Simulation summary

Task: estimate the r2SCAN+rVV10 result for starkeyite (MgSO₄·4H₂O).
Answer: formation energy relative to the convex hull 1 meV atom⁻¹, cohesive energy (E_coh) 4.03 eV/atom and density 2.10 g/cm3
Experimentally, it has a density of 2.0071 g/cm³ (leonhardtite, X-ray density).

Task: estimate the HSE06 result for the Ba(3d5/2) photoemission peak of B₂BaO₆Zr (R3̄).
Answer: core-electron binding energy (CEBE) measured from the VB top 773.64 eV

Task: estimate the r2SCAN result for Sr3Al3NbSi2O14 (P321).
Answer: computed Eg (direct) 4.55 eV

Q: What does r2SCAN+rVV10 give for Br₂Cl₆Hg₂PdRb₂ (C2/m)?
A: The computed smallest direct gap including spin–orbit coupling (SOC) is 1.94 eV.